crystal, symmetry, system, theory, result
trigonal HfV₈W₃, P3m1, "neutral Hf-on-vanadium antisite defect (site 1 of 4), 36-site supercell", r²SCAN, density of electronic states g(E) within roughly 0.4 eV on either side of the Fermi level 0.670 states/eV per atom
trigonal Y₂Cu₂GeSn, P3m1, "neutral Y vacancy defect (site 1 of 2), 24-site supercell", HSE06, density of electronic states g(E) within roughly 0.4 eV on either side of the Fermi level 0.292 states/eV per atom
monoclinic ZnGePSb, Cm, -, PBEsol, density of electronic states g(E) within roughly 0.4 eV on either side of the Fermi level 0.082 states/eV per atom; highest Gamma-point phonon wavenumber of the calculated cell 356.8 cm⁻¹
TaNbRu6, I4/mmm, -, r²SCAN, density of electronic states g(E) within roughly 0.4 eV on either side of the Fermi level 1.068 states/eV per atom
rhombohedral WSn₃S₄Se₄, R3m, -, r²SCAN, density of electronic states g(E) within roughly 0.4 eV on either side of the Fermi level 0.395 states/eV per atom
PdNi2AgSn2, Cmmm, -, AM05, density of electronic states g(E) within roughly 0.4 eV on either side of the Fermi level 0.511 states/eV per atom
tetragonal Ti₄TaAl₅, P4/mmm, "Al-site In (site 2 of 3), site fraction 1/20", r²SCAN, density of electronic states g(E) within roughly 0.4 eV on either side of the Fermi level 0.726 states/eV per atom
tetragonal Sc₂Rh₅CuB₂, P4/mbm, "neutral Sc-on-Rh antisite defect (4-fold site), 40-site supercell", SCAN+rVV10, density of electronic states g(E) within roughly 0.4 eV on either side of the Fermi level 0.437 states/eV per atom
Mg4Pd3In, P4/mmm, "neutral In vacancy, 32-atom cell", PBEsol, density of electronic states g(E) within roughly 0.4 eV on either side of the Fermi level 0.344 states/eV per atom
URuSb, P-62m, -, LDA, density of electronic states g(E) within roughly 0.4 eV on either side of the Fermi level 2.034 states/eV per atom; spin polarization near the Fermi level 67.14 %; largest local magnetic moment (spin contribution) 1.803 μ_B
monoclinic In₅BNAs₅, Cm, -, AM05, density of electronic states g(E) within roughly 0.4 eV on either side of the Fermi level 0.155 states/eV per atom
TiSnSe4, P-1, "In substituting for Sn, 1 in 4", rVV10, density of electronic states g(E) within roughly 0.4 eV on either side of the Fermi level 0.481 states/eV per atom
tetragonal La₂AuGa₇, P-4m2, "neutral Ga-on-La antisite defect, 30-site supercell", TASK, density of electronic states g(E) within roughly 0.4 eV on either side of the Fermi level 0.265 states/eV per atom
orthorhombic Ti₂Pd₃, Cmcm, -, PBEsol, density of electronic states g(E) within roughly 0.4 eV on either side of the Fermi level 0.920 states/eV per atom
C20H12N4NiS8, P-1, -, rVV10, density of electronic states g(E) within roughly 0.4 eV on either side of the Fermi level 0.103 states/eV per atom; spin polarization near the Fermi level -6.89 %; largest local magnetic moment (spin contribution) 0.253 μ_B
monoclinic La₄Cd₄SiGe₃, C2, -, PBEsol, "density of electronic states g(E) within roughly 0.4 eV on either side of the Fermi level 0.557 states/eV per atom; G_H 39.58 GPa; modulus of elasticity (Hill average) 100.0 GPa; Poisson's ratio (Voigt–Reuss–Hill average) 0.264; v_L (polycrystal) 4.202 km/s; speed of sound (shear waves, polycrystal) 2.381 km/s"